monoclinic intermetallic TiPd2Cu2 (C2/m) | r²SCAN | 3d-projected electron count per Ti site in the occupied bands: 2.8 | band center ε_3d − E_F of occupied Ti states: -2.29 eV | 4d-projected electron count per Pd site in the occupied bands: 9.3 | band center ε_4d − E_F of occupied Pd states: -3.42 eV | 3d-projected electron count per Cu site in the occupied bands: 9.7 | band center ε_3d − E_F of occupied Cu states: -2.81 eV
monoclinic K3VO4·7H2O (P21) | r²SCAN | 1s-projected electron count per H site in the occupied bands: 0.4 | DOS-weighted average of E − E_VBM over occupied H 1s states: -6.38 eV